Calculated properties

crystal	symmetry	functional	result
Sr2Mg3Bi4	Cmce	r2SCAN+rVV10	principal EFG component Vzz at the Sr site -0.34 ×10²¹ V/m²; electric field gradient asymmetry η at the strontium nucleus 0.57; modulus of the strontium nuclear quadrupole coupling e²Qq/h 2.53 MHz; frequency of the uppermost Sr NQR line 0.411 MHz
HfPd₆Te	P4/mmm	r²SCAN	principal EFG component Vzz at the Hf site 1.97 ×10²¹ V/m²; electric field gradient asymmetry η at the hafnium nucleus 0.00; modulus of the hafnium nuclear quadrupole coupling e²Qq/h 161 MHz; frequency of the uppermost Hf NQR line 34.4 MHz; principal EFG component Vzz at the Te site 6.74 ×10²¹ V/m²; electric field gradient asymmetry η at the tellurium nucleus 0.00
W(BO3)2	C2/m	r2SCAN+rVV10	principal EFG component Vzz at the W site 13.4 ×10²¹ V/m²; electric field gradient asymmetry η at the tungsten nucleus 0.15; principal EFG component Vzz at the B site 2.63 ×10²¹ V/m²; electric field gradient asymmetry η at the boron nucleus 0.04; modulus of the boron nuclear quadrupole coupling e²Qq/h 2.58 MHz; frequency of the uppermost B NQR line 1.29 MHz
C13H9ClOS	P21	r2SCAN+rVV10	principal EFG component Vzz at the O site -16.8 ×10²¹ V/m²; electric field gradient asymmetry η at the oxygen nucleus 0.05; modulus of the oxygen nuclear quadrupole coupling e²Qq/h 10.4 MHz; frequency of the uppermost O NQR line 3.12 MHz; principal EFG component Vzz at the S site 15.5 ×10²¹ V/m²; electric field gradient asymmetry η at the sulfur nucleus 0.31
La₄IrSn₂	C2/m	r²SCAN	principal EFG component Vzz at the Sn site 20.3 ×10²¹ V/m²; electric field gradient asymmetry η at the tin nucleus 0.12
K2NpSnO6	Fm-3m	r2SCAN+U	principal EFG component Vzz at the K site 0.00 ×10²¹ V/m²; principal EFG component Vzz at the Sn site 0.021 ×10²¹ V/m²; electric field gradient asymmetry η at the tin nucleus 0.00; principal EFG component Vzz at the O site 7.79 ×10²¹ V/m²; electric field gradient asymmetry η at the oxygen nucleus 0.00; modulus of the oxygen nuclear quadrupole coupling e²Qq/h 4.82 MHz
MgZn₂In	Amm2	r²SCAN	principal EFG component Vzz at the Mg site -0.59 ×10²¹ V/m²; electric field gradient asymmetry η at the magnesium nucleus 0.11; modulus of the magnesium nuclear quadrupole coupling e²Qq/h 2.84 MHz; frequency of the uppermost Mg NQR line 0.849 MHz; principal EFG component Vzz at the In site 6.67 ×10²¹ V/m²; electric field gradient asymmetry η at the indium nucleus 0.35
Ce₂Rh₆P	Fm-3m	r²SCAN	principal EFG component Vzz at the Ce site 0.00 ×10²¹ V/m²; principal EFG component Vzz at the Rh site -5.45 ×10²¹ V/m²; electric field gradient asymmetry η at the rhodium nucleus 0.00; principal EFG component Vzz at the P site 0.00 ×10²¹ V/m²
Ca₂Ag₅Zn₄	Fmmm	r²SCAN	principal EFG component Vzz at the Ca site 1.94 ×10²¹ V/m²; electric field gradient asymmetry η at the calcium nucleus 0.17; modulus of the calcium nuclear quadrupole coupling e²Qq/h 1.91 MHz; frequency of the uppermost Ca NQR line 0.408 MHz; principal EFG component Vzz at the Zn site -4.22 ×10²¹ V/m²; electric field gradient asymmetry η at the zinc nucleus 0.27
BaAgRu₂O₈	C2/m	r²SCAN	principal EFG component Vzz at the Ag site -3.42 ×10²¹ V/m²; electric field gradient asymmetry η at the silver nucleus 0.33; principal EFG component Vzz at the Ba site -18.8 ×10²¹ V/m²; electric field gradient asymmetry η at the barium nucleus 0.12; modulus of the barium nuclear quadrupole coupling e²Qq/h 107 MHz; frequency of the uppermost Ba NQR line 53.7 MHz
Ni3B7O13Cl	F-43c	r2SCAN+U	principal EFG component Vzz at the Ni site 14.7 ×10²¹ V/m²; electric field gradient asymmetry η at the nickel nucleus 0.00; modulus of the nickel nuclear quadrupole coupling e²Qq/h 57.5 MHz; frequency of the uppermost Ni NQR line 28.7 MHz; principal EFG component Vzz at the Cl site -0.02 ×10²¹ V/m²; electric field gradient asymmetry η at the chlorine nucleus 0.00
MnIrPtGa	I-4m2	r²SCAN	principal EFG component Vzz at the Mn site -2.09 ×10²¹ V/m²; electric field gradient asymmetry η at the manganese nucleus 0.00; modulus of the manganese nuclear quadrupole coupling e²Qq/h 16.7 MHz; frequency of the uppermost Mn NQR line 5.00 MHz; principal EFG component Vzz at the Ga site -0.49 ×10²¹ V/m²; electric field gradient asymmetry η at the gallium nucleus 0.00
Sr2Ag2Ge	C2/m	r²SCAN	principal EFG component Vzz at the Ge site 5.51 ×10²¹ V/m²; electric field gradient asymmetry η at the germanium nucleus 0.99; modulus of the germanium nuclear quadrupole coupling e²Qq/h 26.1 MHz; frequency of the uppermost Ge NQR line 3.99 MHz
Sr₆Ag₅Ga	Immm	r²SCAN	principal EFG component Vzz at the Ga site 1.49 ×10²¹ V/m²; electric field gradient asymmetry η at the gallium nucleus 0.06; modulus of the gallium nuclear quadrupole coupling e²Qq/h 6.18 MHz; frequency of the uppermost Ga NQR line 3.09 MHz
LaYAsSe	R3m	r2SCAN+rVV10	principal EFG component Vzz at the La site -0.41 ×10²¹ V/m²; electric field gradient asymmetry η at the lanthanum nucleus 0.00; modulus of the lanthanum nuclear quadrupole coupling e²Qq/h 2.06 MHz; frequency of the uppermost La NQR line 0.442 MHz; principal EFG component Vzz at the Y site 0.53 ×10²¹ V/m²; electric field gradient asymmetry η at the yttrium nucleus 0.00
Hf₄NiGa	I422	r²SCAN	principal EFG component Vzz at the Hf site -11.9 ×10²¹ V/m²; electric field gradient asymmetry η at the hafnium nucleus 0.95; modulus of the hafnium nuclear quadrupole coupling e²Qq/h 974 MHz; frequency of the uppermost Hf NQR line 188 MHz; principal EFG component Vzz at the Ni site 0.55 ×10²¹ V/m²; electric field gradient asymmetry η at the nickel nucleus 0.00
Ca₁₀Ge₆F	I-42m	r²SCAN	principal EFG component Vzz at the F site 0.86 ×10²¹ V/m²; electric field gradient asymmetry η at the fluorine nucleus 0.00
Ca₄AlGe₃	Pmm2	r²SCAN	principal EFG component Vzz at the Al site -0.90 ×10²¹ V/m²; electric field gradient asymmetry η at the aluminum nucleus 0.47; modulus of the aluminum nuclear quadrupole coupling e²Qq/h 3.20 MHz; frequency of the uppermost Al NQR line 0.923 MHz
Cs₂YCd₃F₁₂	R-3m	r²SCAN	principal EFG component Vzz at the Cs site 0.54 ×10²¹ V/m²; electric field gradient asymmetry η at the cesium nucleus 0.00; modulus of the cesium nuclear quadrupole coupling e²Qq/h 0.045 MHz; frequency of the uppermost Cs NQR line 0.010 MHz; principal EFG component Vzz at the Y site 4.42 ×10²¹ V/m²; electric field gradient asymmetry η at the yttrium nucleus 0.00
SrAgSi₂	Cmcm	r²SCAN	principal EFG component Vzz at the Sr site -0.44 ×10²¹ V/m²; electric field gradient asymmetry η at the strontium nucleus 0.35; modulus of the strontium nuclear quadrupole coupling e²Qq/h 3.21 MHz; frequency of the uppermost Sr NQR line 0.529 MHz; principal EFG component Vzz at the Ag site 2.55 ×10²¹ V/m²; electric field gradient asymmetry η at the silver nucleus 0.84
HgZr₂Br₄	C2/m	r2SCAN+rVV10	principal EFG component Vzz at the Zr site -2.16 ×10²¹ V/m²; electric field gradient asymmetry η at the zirconium nucleus 0.13; modulus of the zirconium nuclear quadrupole coupling e²Qq/h 9.21 MHz; frequency of the uppermost Zr NQR line 2.75 MHz
Ca₃MgBr₂Cl₆	C2/m	r2SCAN+rVV10	principal EFG component Vzz at the Mg site -0.69 ×10²¹ V/m²; electric field gradient asymmetry η at the magnesium nucleus 0.50; modulus of the magnesium nuclear quadrupole coupling e²Qq/h 3.34 MHz; frequency of the uppermost Mg NQR line 0.959 MHz; principal EFG component Vzz at the Br site 9.14 ×10²¹ V/m²; electric field gradient asymmetry η at the bromine nucleus 0.92
Co(ClO₄)₂	R-3	r2SCAN+rVV10	principal EFG component Vzz at the Co site 9.42 ×10²¹ V/m²; electric field gradient asymmetry η at the cobalt nucleus 0.00; modulus of the cobalt nuclear quadrupole coupling e²Qq/h 95.7 MHz; frequency of the uppermost Co NQR line 20.5 MHz; principal EFG component Vzz at the Cl site -3.16 ×10²¹ V/m²; electric field gradient asymmetry η at the chlorine nucleus 0.00
Sr₆N₃Cl₂F	P-3m1	r²SCAN	principal EFG component Vzz at the Cl site 1.98 ×10²¹ V/m²; electric field gradient asymmetry η at the chlorine nucleus 0.00; modulus of the chlorine nuclear quadrupole coupling e²Qq/h 3.91 MHz; frequency of the uppermost Cl NQR line 1.96 MHz; principal EFG component Vzz at the F site -1.23 ×10²¹ V/m²; electric field gradient asymmetry η at the fluorine nucleus 0.00